Computed values

| crystal | space group | system | method | number of unpaired electrons (q = +2) | number of unpaired electrons (q = +1) | number of unpaired electrons (q = 0) | number of unpaired electrons (q = -1) |
|---|---|---|---|---|---|---|---|
| SrSnV2O8 | C2/c | Sn on V's site | r2SCAN with HSE06 band edges | 1 | 0.00 | 1 | 0.00 |